| Formula | Symmetry | Theory | Remark | Result |
|---|---|---|---|---|
| Ag | Fm-3m | rev-vdW-DF2 | - | volume of the conventional unit cell 70.94 Å³; number of atoms in the cell 4 |
| hexagonal TlY₂RbS₄ | #187 | PET-OMat-S (machine-learned potential) | - | unit cell volume (8 atoms) 216.4 Å³ |
| Ta10NbPd | P4/mmm | r2SCAN | - | unit cell volume 424.8 Å³; number of atoms in the cell 24 |
| orthorhombic SnTiPbBaO₆ | #39 | SevenNet-l3i5 (machine-learned potential) | - | cell volume 619.6 Å³; number of atoms in the cell 40 |
| rhombohedral MoHfGe₂ | #166 | BEEF-vdW | - | volume of the unit cell (hexagonal axes) 221.7 Å³; number of atoms in the cell 12 |
| orthorhombic PtZrSi₂ | #31 | PBE | - | conventional cell volume (8 atoms) 127.4 Å³ |
| rhombohedral AgKB₂Cl₈ | #148 | r2SCAN | - | unit cell volume (hexagonal axes) 838.1 Å³; number of formula units Z 3; volume per atom 23.28 Å³ |
| tetragonal GaFeCo₂ | #123 | PBEsol | - | unit cell volume 44.92 Å³; number of formula units Z 1 |
| CuAlTe2 | P3m1 | LDA | - | conventional cell volume 107.3 Å³; number of formula units Z 1 |
| trigonal VHf₃P₄ | #156 | HSE06 | doubtful | unit cell volume 139.2 Å³; number of atoms in the cell 8 |
| orthorhombic CdBePo₂ | #31 | r2SCAN | - | conventional cell volume (Z = 2) 249.8 Å³; volume per atom 31.22 Å³ |
| CdZnS2 | Amm2 | SevenNet-0 (machine-learned potential) | - | unit cell volume 162.1 Å³; number of formula units Z 2 |
| Ba3SrCd2Sb4 | Cm | PBEsol | - | unit cell volume 709.5 Å³; number of formula units Z 2 |
| Ti2ZnO | Cmcm | r2SCAN | - | unit cell volume 200.3 Å³; number of formula units Z 4; volume per atom 12.52 Å³ |
| orthorhombic Ga₂NbTi | #47 | LDA | - | unit cell volume 60.59 Å³; number of formula units Z 1 |
| InB4NAs4 | R3m | r2SCAN+SOC | - | volume of the unit cell (hexagonal axes) 425.5 Å³; number of formula units Z 3 |
| orthorhombic ZrHfN | #31 | SevenNet-l3i5 (machine-learned potential) | - | cell volume V 95.87 Å³; number of atoms in the cell 6 |
| trigonal MoHfTaC₃ | #156 | PBE | - | volume of the conventional unit cell 67.95 Å³; number of formula units Z 1 |
| β-In₂CdSe₄ | #82 | MACE-MPA-0+D3(BJ) (machine-learned potential) | - | cell volume V 402.3 Å³; number of atoms in the cell 14 |
| tetragonal Pd₆MnNb | #123 | r2SCAN | - | cell volume (8 atoms) 120.6 Å³ |
| orthorhombic TiLu₂O₅ | #63 | r2SCANh | - | conventional cell volume 441.9 Å³; number of formula units Z 4 |
| rhombohedral NbSnS₂ | #166 | r2SCAN+rVV10 | - | unit cell volume (hexagonal axes) 252.4 Å³; number of atoms in the cell 12 |
| ZnGa2SiAs3P | Cm | r2SCAN+D4 | - | unit cell volume (16 atoms) 338.9 Å³; volume per atom 21.18 Å³ |
| orthorhombic MoW₃Pt₂Mg₂S₁₆ | #35 | r2SCAN+rVV10 | - | cell volume 1281 Å³; number of formula units Z 2 |